Compound	Symmetry	Method	Result
VNiPt4	Cmmm	r²SCAN	imaginary part of the dielectric constant due to interband transitions at 3 eV 16; imaginary part of the dielectric constant due to interband transitions at 5 eV 7.1
TaNb14Au	P4/mmm	r²SCAN	shear modulus G 56.7 GPa; Young's modulus E 154 GPa; Poisson coefficient 0.36; mass density 9.73 g/cc; incompressibility K 182 GPa; universal anisotropy index A^U 0.17